Formula  Symmetry  Theory  Specific heat at constant volume at 298 K [kJ/(kg K)]
Ruddlesden-Popper Sr3Fe2O6  -  r2SCAN+U  0.485
LaAg3S3  R-3  DFT (r2SCAN)  0.298